First-principles data

Crystal & Space group & Theory & Remark & Volume of the conventional unit cell (18 atoms) [Å³] \\
\hline
MgV2Br6 & No. 12 & r2SCAN+D3(BJ) & not the ground state & 464.9 \\